tetragonal FeGe in I-4m2 / DFT-r2SCAN / cell volume V 60.84 Å³ / number of formula units Z 2
Ag2AcScSe4 in P2/m / r²SCAN+SOC / cell volume V 202.1 Å³ / number of atoms in the cell 8 / volume per atom 25.26 Å³